{"formula": "In5Rh6Ta", "sg": "Cmmm, #65", "xc": "DFT (r2SCAN)", "Ta–Rh nearest-neighbor distance [angstrom]": 2.71, "Rh–In nearest-neighbor distance [angstrom]": 2.72}
{"formula": "CuKSe2TeTi", "sg": "Cmcm, #63", "xc": "r2SCAN+rVV10", "density of electronic states at ε_F [per eV per atom]": 0.12}
{"formula": "Cu2MnO7Sr2Y", "sg": "Ima2, #46", "xc": "r2SCAN+U", "formation energy relative to the convex hull [meV/atom]": 63, "mass density [g/cm³]": 5.51}
{"formula": "amorphous In15S19Se66", "xc": "r2SCAN+rVV10", "remark": "a learned potential made the glass; this method failed its lab check; its conductivities tend to be low", "thermal conductivity at 100 K from Allen-Feldman theory [W m⁻¹ K⁻¹]": 0.134, "thermal conductivity at 150 K from Allen-Feldman theory [W m⁻¹ K⁻¹]": 0.141, "thermal conductivity at 200 K from Allen-Feldman theory [W m⁻¹ K⁻¹]": 0.144, "thermal conductivity at 250 K from Allen-Feldman theory [W m⁻¹ K⁻¹]": 0.145, "thermal conductivity at 400 K from Allen-Feldman theory [W m⁻¹ K⁻¹]": 0.147, "thermal conductivity at 500 K from Allen-Feldman theory [W m⁻¹ K⁻¹]": 0.147}
{"formula": "BaCCuF2O3", "sg": "Pbcm, #57", "xc": "DFT (r2SCAN)", "energy separation from the first inflection point to the first maximum [eV]": 2.2}
{"formula": "AsEu4Se3", "sg": "I4/mmm, #139", "case": "recoil-free γ-ray resonance absorption by europium-151", "xc": "r2SCAN+rVV10", "mean IS (vs. EuF3) [mm/s]": -8.9}
{"formula": "InSb0.244P0.756", "sg": "F-43m, #216", "case": "substitutionally disordered alloy", "xc": "r2SCAN+rVV10", "cell volume per atom [Å^3/atom]": 27.5}
{"formula": "AgAuSe", "sg": "P21, #4", "xc": "r2SCAN+rVV10", "elastic shear modulus [GPa]": 15.2, "elastic modulus (E) [GPa]": 40.3, "Poisson ratio": 0.32, "mass density [g/cm³]": 9.39, "bulk modulus B [GPa]": 32.5, "universal anisotropic index": 2.8}
{"formula": "Fe2PtRh (111)", "sg": "P4/mmm, #123", "case": "Fe2PtRh termination above Fe2PtRh", "xc": "DFT (r2SCAN)", "isotropic part of the surface stress tensor (positive for tension) [N/m]": 2.6}
{"formula": "Rb5Co2O4", "sg": "P-1", "xc": "DFT (r2SCAN)", "T_CW [K]": -343}
{"formula": "johannsenite (CaMnO6Si2)", "xc": "r2SCAN+U", "net magnetization [μB/atom]": 0.00}
{"formula": "Na2MnIr2S6", "sg": "C2/m", "xc": "DFT (r2SCAN)", "Bader partial charge averaged over Na sites [e]": 0.86, "Bader partial charge averaged over Mn sites [e]": 1.34, "Bader partial charge averaged over Ir sites [e]": 0.62, "Bader partial charge averaged over S sites [e]": -0.72}
{"formula": "Co2CuNb", "sg": "Fm-3m, #225", "xc": "DFT (PBEsol)", "cell volume per atom [Å^3/atom]": 12.0}
{"formula": "GaNiSe8V3", "sg": "R3m, #160", "case": "temperature: 300 K", "xc": "DFT (r2SCAN)", "phonon thermal conductivity along the a axis [W m⁻¹ K⁻¹]": 3.2, "lattice thermal conductivity along the b axis [W m⁻¹ K⁻¹]": 3.2, "lattice thermal conductivity κ_l in the c direction [W m⁻¹ K⁻¹]": 1.7}
{"formula": "ordered Cs1.5Rb0.5IrClBr5", "sg": "Pmm2, #25", "xc": "hybrid DFT (HSE06)", "maximum local spin moment [μ_B]": 0.736}
{"formula": "BaCaAuN", "sg": "Cmcm", "xc": "DFT (r2SCAN)", "electric field gradient V_zz at Ba [×10²¹ V/m²]": 10.8, "(V_xx − V_yy)/V_zz at the Ba site": 0.18, "absolute value of the nuclear quadrupole coupling constant of barium [MHz]": 61.4, "highest ν_NQR(Ba) [MHz]": 30.9, "electric field gradient V_zz at Ca [×10²¹ V/m²]": -4.22, "(V_xx − V_yy)/V_zz at the Ca site": 0.90}
{"formula": "Mn2NiPdPt2Ru2", "sg": "C2/m, #12", "xc": "r2SCAN+rVV10", "remark": "doubtful", "net magnetization [μB/atom]": 0.83}
{"formula": "Ag2NbO3", "sg": "Pmma, #51", "xc": "DFT (r2SCAN)", "net magnetization [μB/atom]": 0.00}
{"formula": "NNi4", "sg": "Pm-3m, #221", "case": "-1.6% (001) biaxial strain", "xc": "DFT (r2SCAN)", "net magnetization [μB/atom]": 0.37}
{"formula": "WOBr2I2", "sg": "C2/m", "xc": "r2SCAN+rVV10", "lowest optical-branch frequency at the BZ center (negative for an imaginary mode) [cm⁻¹]": -35.67}
{"formula": "LuO8RbSe2", "sg": "P-3, #147", "xc": "DFT (r2SCAN)", "electron effective mass in the ab plane [m_e]": 0.58, "m_e*[001] [m_e]": 0.68}
{"formula": "V3Ni2Rh3", "sg": "Immm", "xc": "DFT (r2SCAN)", "cell volume per atom [Å^3/atom]": 12.7}
{"formula": "Ag2Cu2Sn", "sg": "I4mm, #107", "xc": "MACE-MPA-0 (machine-learned potential)", "lowest optical-branch frequency at the BZ center (negative for an imaginary mode) [cm⁻¹]": 62.42}
{"formula": "Cr4IrRu", "sg": "F-43m, #216", "xc": "DFT (r2SCAN)", "E_f [eV atom⁻¹]": 0.11}
{"formula": "Rh2ZnIn", "sg": "P4/mmm", "xc": "HISS", "average DOS within approximately ±0.2 eV of the Fermi level [states/eV per atom]": 0.238, "average v_F [10⁵ m/s]": 8.475}
{"formula": "As2LaMg2", "sg": "P-3m1, #164", "case": "+4.5% (0001) biaxial strain", "xc": "DFT (PBEsol)", "cell volume per atom [Å^3/atom]": 24.7}
{"formula": "NiPTa2", "sg": "P21/m, #11", "xc": "DFT (r2SCAN)", "Ta 5d electron count per atom (filled states)": 4.2, "barycentre of the filled part of the Ta 5d band referenced to the Fermi energy [eV]": -2.92, "Ni 3d electron count per atom (filled states)": 8.7, "barycentre of the filled part of the Ni 3d band referenced to the Fermi energy [eV]": -2.80, "P 3p electron count per atom (filled states)": 3.7, "barycentre of the filled part of the P 3p band referenced to the Fermi energy [eV]": -5.59}
{"formula": "CaCu4Mg8", "sg": "I4/mmm, #139", "xc": "DFT (r2SCAN)", "bulk elastic modulus [GPa]": 55}
{"formula": "o-HfO2", "sg": "Pca21, #29", "case": "Al_Hf-Sr_Hf associate", "xc": "hybrid DFT (HSE06)", "remark": "the host may rearrange around Al_Hf–Sr_Hf(-1)", "metastable trap level E_t − E_v (−/2−) [eV]": 2.12, "metastable trap depth E_c − E_t (−/2−) [eV]": 3.96}
{"formula": "Ga2O5Zn2", "sg": "P-1, #2", "xc": "DFT (r2SCAN)", "theoretical smallest direct gap [eV]": 2.26}
{"formula": "SrZn2", "sg": "P6/mmm", "xc": "BEEF-vdW", "lowest optical-branch frequency at the BZ center (negative for an imaginary mode) [cm⁻¹]": 86.21}
{"formula": "Cl9CsW3", "sg": "P-3, #147", "xc": "r2SCAN+U+rVV10", "electric field gradient V_zz at Cs [×10²¹ V/m²]": 2.42, "(V_xx − V_yy)/V_zz at the Cs site": 0.20, "absolute value of the nuclear quadrupole coupling constant of cesium [MHz]": 0.200, "highest ν_NQR(Cs) [MHz]": 0.043, "electric field gradient V_zz at W [×10²¹ V/m²]": 11.7, "(V_xx − V_yy)/V_zz at the W site": 0.79}